compound  symmetry  case  method  remark  surface ionization energy [eV]
NaBaBO3  C2/m  (001) surface  r²SCAN  -  3.55
KLuO2(10-14)  R-3m, No. 166  -  r²SCAN  -  3.84
AgCu2SbSe4  I-42m  (001) surface  r²SCAN  -  5.10
gamma-tellurium dioxide(0 0 1)  -  O-terminated, with Te beneath, from the bulk band edges  HSE  -  7.79
rubidium dodecahydro-closo-dodecaborate(1 1 0)  Fm-3, No. 202  terminated by H (out of B2H3), with 2 H, B, B2H2 (out of B2H3) and B2H beneath, from the bulk band edges  r²SCAN  -  7.58
Rb2SnCl2F2(0 1 0)  Pnma, No. 62  -  r²SCAN+rVV10  -  5.44
LaZnSbO(1 0 0)  P4/nmm, No. 129  LaZnSbO-terminated, with LaZnSbO beneath, from the bulk band edges  HSE  -  3.48
germanium dioxide(0 0 1)  Pnma, No. 62  12.2 Å thick  r²SCAN+rVV10  -  7.52
Sm2(CN2)3  C2/m  (010) surface, ending in Sm2(CN2)3 over Sm2(CN2)3, from the bulk band edges  HSE  4f levels left out  5.99
AlCl3  C2/m  (110) surface, ending in Cl over Al, from the bulk band edges  r²SCAN+rVV10  -  9.23
orthorhombic dicalcium silicide(1 0 0)  -  Ca-terminated, with Ca beneath, from the bulk band edges  HSE  -  2.44
iron(III) fluoride(0 0 1)  P21/m, No. 11  -  r²SCAN+U  -  9.56
Cu2SiS3(0 1 0)  Cmc21, No. 36  Cu2SiS3-terminated, with Cu2SiS3 beneath, from the bulk band edges  r²SCAN  -  5.27
cesium selenocyanate(1 0 0)  Pnma, No. 62  Se-terminated, with CsC beneath, from the bulk band edges  r²SCAN+rVV10  -  5.56
CaLaCrWO6(1 0 -1)  Pc, No. 7  terminated by a half layer of O, with O, CaLaCrW, O, 2 O and 2 O beneath, from the bulk band edges  HSE  -  3.94
FeAsS  P21/c  (100) surface, ending in S over Fe, from the bulk band edges  r²SCAN  -  5.72
AlVMoO7  Pnma  (010) surface, ending in half a plane of O over half a plane of O, AlVMoO3, 2 O, 2 O and AlVMoO3, from the bulk band edges  r²SCAN  -  8.86
C40 CrSi2  P6222  (10-11) surface, ending in Si over CrSi, from the bulk band edges  r²SCAN  -  4.70
W(PO4)F(1 1 0)  C2/c, No. 15  terminated by a half layer of W, with F beneath, from the bulk band edges  HSE  -  6.59
Sc3AsTe3(0 1 0)  P21/m, No. 11  7.9 Å thick  MS-PBEl  -  4.91
CoSb2O4(2 1 0)  P42/m, No. 84  SbO2-terminated, with SbO2, SbO (out of SbO2), O, Co2Sb2, O, O, 2 O (out of SbO2), 2 O (out of SbO2), Sb (out of SbO2) and 2 Co beneath, from the bulk band edges  r²SCAN+U  -  6.49
TlSn2Br5(1 0 2)  I4/mcm, No. 140  -  r²SCAN+rVV10  -  6.41
double perovskite Sr2CaTeO6(1 0 -1)  -  O-terminated, with O and O beneath, from the bulk band edges  r²SCAN  -  6.55
Tl3NbSe4(1 1 1)  I-43m, No. 217  terminated by 3 Se, with Tl3Nb and 3 Se beneath, from the bulk band edges  r²SCAN+rVV10  -  6.07